SCAN predicts that Heusler SnFe2Ti has a formation energy of -0.2 eV per atom.
r2SCAN gives Pt2Ni7Co2 (space group No. 12) a spontaneous magnetization of 0.90 T and a spin polarization at EF of -75 %.
HSE06+SOC predicts that electrons in AgTaS3 (space group Cmcm) has a maximum power factor per unit relaxation time (PF/τ) for Seebeck magnitudes ≥ 100 μV/K at 300 K of 2.8 ×10¹⁰ W/(m K² s), a maximum power factor per unit relaxation time (PF/τ) for Seebeck magnitudes ≥ 100 μV/K at 600 K of 8.0 ×10¹⁰ W/(m K² s) and a maximum power factor per unit relaxation time (PF/τ) for Seebeck magnitudes ≥ 100 μV/K at 900 K of 19 ×10¹⁰ W/(m K² s).
r2SCAN predicts that TlPd5Ge (space group No. 123) has a shear elastic modulus of 49 GPa and a modulus of elasticity of 132 GPa.
PET-OMat-S (machine-learned potential) gives hexagonal Laves phase Os2Pu (+1.5% [1-100]/[11-20] shear strain) a strain energy of 0.547 meV/atom and a tangential stress of 0.640 GPa.
r2SCAN predicts that Li2SiAs2 (space group Fdd2) has a magnetic moment of 0.0 μB/atom.
r2SCAN gives Hf2S3 (space group Cc) a shear elastic modulus of 56.0 GPa, a modulus of elasticity of 139 GPa, a transverse contraction ratio of 0.24, a calculated density of 7.55 g/cm³, a bulk modulus of 89.4 GPa and a universal anisotropy index A^U of 0.10.
r2SCAN+U gives Nb3PuBa4O12 (space group No. 229) a magnetic moment of 0.0 μB/atom.
r2SCAN gives Ag5La (space group No. 191) a density of states at the Fermi level of 0.45 per eV per atom.
r2SCAN+rVV10 predicts that NbTeSe (space group No. 160) has a density of states at the Fermi level with spin-orbit coupling of 0.41 per eV per atom.
r2SCAN+rVV10 predicts that C10H8N4S (space group No. 154) has a dNN(C–H) of 1.08 angstrom, a dNN(C–N) of 1.31 angstrom, a NN C–C separation of 1.37 angstrom and a dNN(C–S) of 1.70 angstrom.
PBEsol gives MoMnFeZn (space group F-43m) (-1.5% biaxial strain in the (001) plane) a density of states N(E) averaged over approximately EF ± 0.2 eV of 0.944 states/eV per atom, a mean magnitude of the group velocity on the Fermi surface of 1.836 10⁵ m/s, an electron spin polarization in an energy window around EF of -75.64 %, a largest local spin magnetic moment μ_spin of 0.697 μB, a MAE (positive for easy axis) of 0.012 meV/atom and a uniaxial magnetocrystalline anisotropy constant Ku (positive for easy axis) of 0.161 MJ/m³.
rVV10 gives Cu3NiPt2 (space group No. 12) a density of states N(E) averaged over approximately EF ± 0.2 eV of 0.598 states/eV per atom.
r2SCAN predicts that BiPtTi6 (space group No. 200) has a 3d-projected local density of states at the Fermi level per eV per titanium atom of 0.81, a 5d-projected local density of states at the Fermi level per eV per platinum atom of 0.11, a 6s-projected local density of states at the Fermi level per eV per bismuth atom of 0.011 and a 6p-projected local density of states at the Fermi level per eV per bismuth atom of 0.089.
r2SCAN predicts that AgTaWO6 (space group R3) has a static dielectric constant κ of 59.
r2SCAN gives TiGa5Y3O14 (space group No. 150) an energy above hull (E_hull) of 54 meV/atom, an E_coh of 5.92 eV per atom and a calculated density of 5.34 g/cm³.
r2SCAN+rVV10 gives Zr2HfSe6 (space group No. 164) a formation energy of -1.6 eV per atom.
r2SCAN+rVV10 gives Ag5NaCl12 (space group No. 2) a V/N of 24 Å³ per atom.
PBEsol gives Sc2Hg4Zn (space group P4/mmm) a calculated density of 10.92 g/cm³, an E_compound − E_competing phases of 110 meV/atom and a density of states at the Fermi level of 0.70 per eV per atom.
r2SCAN gives PdLaP (space group No. 109) a number of 3p electrons per phosphorus atom in filled states of 3.8 and a P 3p-band center vs. EF (occupied states) of -3.29 eV.
LDA gives a (11-20)-oriented KClF2 surface (space group No. 166) (thickness t = 13.0 Å) (remark: doubtful: it includes the strain energy of another functional's geometry) a surface energy of 0.2 J/m².
HSE06 gives CaVO2 (space group Fd-3m) (temperature: 300) a fraction of the scattering of heat-carrying phonons arising from four-phonon (4ph) processes in an HSE06 Boltzmann transport calculation at 300 K of 3.6 % and a Λ50 at 300 K (phonon BTE, HSE06) of 196.5 nm.
r2SCAN+rVV10 gives TiSbSe4 (space group C2/m) a titanium electric field gradient (Vzz) of -0.72 ×10²¹ V/m², a titanium electric field gradient (EFG) asymmetry parameter of 0.87, a magnitude of CQ(Ti) of 4.33 MHz, a position of the highest-frequency peak in the titanium NQR spectrum of 0.852 MHz, an antimony electric field gradient (Vzz) of 4.02 ×10²¹ V/m² and an antimony electric field gradient (EFG) asymmetry parameter of 0.39.
r2SCAN+rVV10 gives SrBC2 (space group No. 62) a V/N of 14 Å³ per atom.
r2SCAN predicts that Zn3Cu2La (space group No. 191) has a magnitude of CQ(Cu) of 16.0 MHz, a position of the highest-frequency peak in the copper NQR spectrum of 8.01 MHz, a zinc electric field gradient (Vzz) of -3.35 ×10²¹ V/m², a zinc electric field gradient (EFG) asymmetry parameter of 0.38, a magnitude of CQ(Zn) of 9.87 MHz and a position of the highest-frequency peak in the zinc NQR spectrum of 2.88 MHz.
HSE06 gives Ag3CdCl8 (space group C2/m) a calculated bandgap energy of 0.8 eV.
HSE06+BSE gives xenon (space group No. 225) a ground-state direct-exciton binding energy of 1.573 eV, an energy of the lowest optically active exciton of 5.809 eV and a refractive index n at 589 nm with electron-hole interaction of 1.599. Experiment gives Xe (solid, Fm-3m) an exciton binding energy of 1 eV (Frenkel exciton, gap minus lowest exciton energy) and a refractive index of 1.443 (at 546.1 nm, solid at the triple point).
r2SCAN predicts that the (111) surface of NiGaSi (space group F-43m) (no spin) has a surface energy of 1.4 J/m².
r2SCAN predicts that CuNi2Sb (space group No. 139) has a calculated band gap with SOC of 0.00 eV.
HSE06 gives lanthanum monosilicate (space group No. 15) (biaxially strained by +1.5% in the (001) plane) a calculated smallest valence-to-conduction band gap at the same k-point of 5.556 eV and a hole effective mass (harmonic mean over directions) of 1.977 m₀.
HSE06 predicts that ordered HgS0.5Se0.25Te0.25 (space group No. 160) has a V/N of 29 Å³ per atom.
r2SCAN+rVV10 gives KHg(CN)2Cl·H2O (space group Pnma) an electron effective mass m* of 0.75 m₀.